| compound | functional | remark | result |
|---|---|---|---|
| junction between HgCdTe (68.75% Hg) and HgCdTe (56.25% Hg) (substrate: CdTe(001)) | HSE06+SOC | - | ΔE_c (Hg₀.₅₆₂₅Cd₀.₄₃₇₅Te relative to Hg₀.₆₈₇₅Cd₀.₃₁₂₅Te) 0.152 eV; ΔE_v (Hg₀.₆₈₇₅Cd₀.₃₁₂₅Te relative to Hg₀.₅₆₂₅Cd₀.₄₃₇₅Te) 0.0587 eV; calculated band gap E_g of Hg₀.₆₈₇₅Cd₀.₃₁₂₅Te 0.105 eV; calculated band gap E_g of Hg₀.₅₆₂₅Cd₀.₄₃₇₅Te 0.315 eV |
| AlSb/Hg0.3125Cd0.6875Se on Hg0.3125Cd0.6875Se(110) | HSE06+SOC | this method failed a lab check: barrier for electrons | ΔE_c (Hg₀.₃₁₂₅Cd₀.₆₈₇₅Se relative to AlSb) -1.553 eV |
| junction between AlGaP (56.25% Al) and aluminum phosphide (substrate: AlP(110)) | HSE06+SOC | - | ΔE_c (AlP relative to Al₀.₅₆₂₅Ga₀.₄₃₇₅P) -0.260 eV; ΔE_v (Al₀.₅₆₂₅Ga₀.₄₃₇₅P relative to AlP) 0.277 eV; calculated band gap E_g of Al₀.₅₆₂₅Ga₀.₄₃₇₅P 2.233 eV; calculated band gap E_g of AlP 2.250 eV |
| SrHfO3/SrZrO3 on SrZrO3(001) | a dielectric-dependent hybrid+SOC | this method failed a lab check: barrier for electrons | ΔE_c (SrZrO₃ relative to SrHfO₃) -0.522 eV |
| junction between aluminum arsenide and indium phosphide (substrate: AlP₀.₆₂₅Sb₀.₃₇₅(110)) | HSE06+SOC | - | ΔE_c (InP relative to AlAs) -0.296 eV; ΔE_v (AlAs relative to InP) -0.238 eV; calculated band gap E_g of AlAs 1.950 eV; calculated band gap E_g of InP 1.416 eV |
| In0.1875Ga0.8125P0.8125Sb0.1875/AlAs on In0.4375Ga0.5625P(001) | HSE06+SOC | - | ΔE_c (AlAs relative to In₀.₁₈₇₅Ga₀.₈₁₂₅P₀.₈₁₂₅Sb₀.₁₈₇₅) -0.242 eV; ΔE_v (In₀.₁₈₇₅Ga₀.₈₁₂₅P₀.₈₁₂₅Sb₀.₁₈₇₅ relative to AlAs) 0.479 eV; calculated band gap E_g of In₀.₁₈₇₅Ga₀.₈₁₂₅P₀.₈₁₂₅Sb₀.₁₈₇₅ 1.71 eV; calculated band gap E_g of AlAs 1.94 eV |
| junction between ZnCdSe (43.75% Zn) and In₀.₅₆₂₅Al₀.₄₃₇₅As₀.₁₂₅P₀.₄₃₇₅Sb₀.₄₃₇₅ (substrate: InP(110)) | HSE06+SOC | this method failed a lab check: barrier for electrons | ΔE_c (In₀.₅₆₂₅Al₀.₄₃₇₅As₀.₁₂₅P₀.₄₃₇₅Sb₀.₄₃₇₅ relative to Zn₀.₄₃₇₅Cd₀.₅₆₂₅Se) 0.727 eV |
| LaAl0.5Y0.5O3/BaHf0.25Ti0.75O3 on BaHf0.25Ti0.75O3(001) | a dielectric-dependent hybrid+SOC | this method failed a lab check: barrier for electrons | ΔE_c (BaHf₀.₂₅Ti₀.₇₅O₃ relative to LaAl₀.₅Y₀.₅O₃) -3.208 eV |
| junction between gallium arsenide and In₀.₄₃₇₅Al₀.₁₈₇₅Ga₀.₃₇₅P (substrate: GaAs(001)) | HSE06+SOC | - | ΔE_c (In₀.₄₃₇₅Al₀.₁₈₇₅Ga₀.₃₇₅P relative to GaAs) 0.303 eV; ΔE_v (GaAs relative to In₀.₄₃₇₅Al₀.₁₈₇₅Ga₀.₃₇₅P) 0.570 eV; calculated band gap E_g of GaAs 1.304 eV; calculated band gap E_g of In₀.₄₃₇₅Al₀.₁₈₇₅Ga₀.₃₇₅P 2.177 eV |
| junction between In₀.₁₈₇₅Al₀.₁₂₅Ga₀.₆₈₇₅As₀.₃₇₅P₀.₆₂₅ and GaAsP (18.75% P) (substrate: GaAs(001)) | HSE06+SOC | - | ΔE_c (GaAs₀.₈₁₂₅P₀.₁₈₇₅ relative to In₀.₁₈₇₅Al₀.₁₂₅Ga₀.₆₈₇₅As₀.₃₇₅P₀.₆₂₅) -0.142 eV; ΔE_v (In₀.₁₈₇₅Al₀.₁₂₅Ga₀.₆₈₇₅As₀.₃₇₅P₀.₆₂₅ relative to GaAs₀.₈₁₂₅P₀.₁₈₇₅) -0.217 eV; calculated band gap E_g of In₀.₁₈₇₅Al₀.₁₂₅Ga₀.₆₈₇₅As₀.₃₇₅P₀.₆₂₅ 1.82 eV; calculated band gap E_g of GaAs₀.₈₁₂₅P₀.₁₈₇₅ 1.46 eV |
| junction between aluminum phosphide and GaAs₀.₁₂₅P₀.₆₂₅Sb₀.₂₅ (substrate: GaP(110)) | HSE06+SOC | - | ΔE_c (GaAs₀.₁₂₅P₀.₆₂₅Sb₀.₂₅ relative to AlP) 0.0900 eV; ΔE_v (AlP relative to GaAs₀.₁₂₅P₀.₆₂₅Sb₀.₂₅) -1.42 eV; calculated band gap E_g of AlP 2.19 eV; calculated band gap E_g of GaAs₀.₁₂₅P₀.₆₂₅Sb₀.₂₅ 0.867 eV |
| junction between Hg₀.₆₈₇₅Zn₀.₁₈₇₅Cd₀.₁₂₅Te and Hg₀.₃₇₅Cd₀.₆₂₅S₀.₃₁₂₅Te₀.₆₈₇₅ (substrate: CdTe(110)) | HSE06+SOC | - | ΔE_c (Hg₀.₃₇₅Cd₀.₆₂₅S₀.₃₁₂₅Te₀.₆₈₇₅ relative to Hg₀.₆₈₇₅Zn₀.₁₈₇₅Cd₀.₁₂₅Te) -0.0602 eV; ΔE_v (Hg₀.₆₈₇₅Zn₀.₁₈₇₅Cd₀.₁₂₅Te relative to Hg₀.₃₇₅Cd₀.₆₂₅S₀.₃₁₂₅Te₀.₆₈₇₅) 0.275 eV; calculated band gap E_g of Hg₀.₆₈₇₅Zn₀.₁₈₇₅Cd₀.₁₂₅Te 0.132 eV; calculated band gap E_g of Hg₀.₃₇₅Cd₀.₆₂₅S₀.₃₁₂₅Te₀.₆₈₇₅ 0.347 eV |